Computed values

crystal  space group  system  theory  result  measured
Rb3InOS2  C2/m  -  r²SCAN+rVV10  mean atoms-in-molecules (AIM) charge on Rb 0.81 e; mean atoms-in-molecules (AIM) charge on In 1.44 e; mean atoms-in-molecules (AIM) charge on O -1.33 e; mean atoms-in-molecules (AIM) charge on S -1.26 e  -
Ba2PtAg  P21/m  -  DFT (r2SCAN)  reflectance at a wavelength of 450 nm 38 %; reflectance at a wavelength of 550 nm 39 %; reflectance at a wavelength of 633 nm 44 %; reflectance at a wavelength of 650 nm 45 %  -
SnFe3Ge2  P6/mmm  -0.5% strain applied along the [11-20] axis  DFT (r2SCAN)  wavenumber of the lowest-lying optical phonon at the Brillouin zone centre (negative if imaginary) 68.12 cm⁻¹  -
Pb(111) on B-ended HfB2(0001) (aluminium diboride structure)  -  -  r²SCAN+rVV10  ideal work of separation 2.17 J/m²; work of adhesion Wad (at most 2γ_metal) 0.93 J/m²; Young contact angle θY 0 degrees; interfacial distance 2.37 Å  -
Ag2Ga2SeS3  C2  -  DFT (r2SCAN)  electron–LO-phonon coupling constant αe 0.384; electron polaron binding energy Ep 13 meV; conduction-band polaron mass 0.17 mₑ; dimensionless Fröhlich hole–phonon coupling constant 0.786; stabilisation energy of the hole polaron 27 meV; mean longitudinal optical phonon energy 34 meV  -
FeCuAl2  P4/mmm  double counting: fixed, kelvin: 600  r²SCAN+DMFT at 600 K with a fixed double counting  minimum of the magnetic-ion character at the VBM and at the CBM (DMFT, 0 if gapless or if the gap is set by a wide band) 0.00 %  -
RbBi3S5  Pnma  at a temperature of 300 K  r²SCAN+rVV10  median vg of heat-carrying phonons along the κ_max direction 1.2 km s⁻¹; τ_median of heat carriers along the axis of largest κ 6.0 ps  -
Y0.5La0.5CoO3  Pnma  random mixed crystal  r²SCAN+U  V/N 11.6 Å^3/atom  -
chalcopyrite ZnSiAs2  I-42d  -  DFT (r2SCAN)  bandgap at room temperature computed with the r²SCAN functional 1.30 eV  band gap 1.7 eV (chalcopyrite, 300 K, direct)
Hf5Ga2C3  R-3m  -  DFT (r2SCAN)  formation energy from the elements -0.91 eV/atom  -
In3Se4  R-3m  substitutional Lu impurity at the In site (6-fold site), 1-in-12 replacement  vdW-DF-C09  density of electronic states g(E) within roughly 0.4 eV on either side of the Fermi level 0.243 states/eV per atom  -
Co6Sn4B  P63/mmc  -  DFT (r2SCAN)  V/N 14.4 Å^3/atom  -